At the r²SCAN level, non-crystalline Al-Ti-Ta-O (cation ratio Al:Ti:Ta = 35:35:30) (remark: a learned potential made the glass) shows a total dielectric constant (electronic + ionic) of 18.371.
According to r²SCAN, non-crystalline Zr-Hf-Al-O (cation ratio Zr:Hf:Al = 39:37:24) (remark: a learned potential made the glass) has a total dielectric constant (electronic + ionic) of 17.9.
At the r²SCAN level, non-crystalline Si-B-Ge-O (cation ratio Si:B:Ge = 74:17:9) (remark: a learned potential made the glass) shows a total dielectric constant (electronic + ionic) of 3.861.
According to r²SCAN, amorphous La76Sc24 oxide (remark: a learned potential made the glass) has a total dielectric constant (electronic + ionic) of 26.167.
According to r²SCAN, amorphous Si54B23Ca18Al5 oxide (remark: a learned potential made the glass) has a total dielectric constant (electronic + ionic) of 5.667.
At the r²SCAN level, non-crystalline ZTO (Zn:Sn = 80:20) (remark: a learned potential made the glass) shows a total dielectric constant (electronic + ionic) of 13.803.
According to r²SCAN, non-crystalline La27.2Si10.3Sr3.7O46.5N12.4 (remark: a learned potential made the glass) has a total dielectric constant (electronic + ionic) of 20.305.
At the r²SCAN level, non-crystalline IZO (In:Zn = 88:12) (remark: a learned potential made the glass) shows a total dielectric constant (electronic + ionic) of 15.7.
At the r²SCAN level, non-crystalline indium-germanium-selenium (18 at.% In, 37 at.% Ge and 45 at.% Se) (remark: a learned potential made the glass) shows a total dielectric constant (electronic + ionic) of 24.397.
According to r²SCAN, non-crystalline germanium-arsenic-tellurium-selenium (22 at.% Ge, 19 at.% As, 28 at.% Te and 31 at.% Se) (remark: a learned potential made the glass) has a total dielectric constant (electronic + ionic) of 13.698.
At the r²SCAN level, non-crystalline Ta-Hf-O (cation ratio Ta:Hf = 64:36) (remark: a learned potential made the glass) shows a total dielectric constant (electronic + ionic) of 16.295.
At the r²SCAN level, non-crystalline Nb-Ti-Ba-O (cation ratio Nb:Ti:Ba = 39:36:25) (remark: a learned potential made the glass) shows a total dielectric constant (electronic + ionic) of 24.109.